With PBEsol, we obtain for CdAg2GeS2Te2 in #42 a lowest zone-centre optic mode frequency (negative when imaginary) of 18.39 cm-1.
With PBEsol, we obtain for InCu2PdCo in #156 (on the lattice of CoPdAu2In) a lowest zone-centre optic mode frequency (negative when imaginary) of 68.22 cm-1.
With r2SCAN, we obtain for Fe8Pd in #139 a lowest zone-centre optic mode frequency (negative when imaginary) of 106.5 cm-1.
Calculations on Sn4BN3 in #221 with HSE06 yield a lowest zone-centre optic mode frequency (negative when imaginary) of -83.15 cm-1.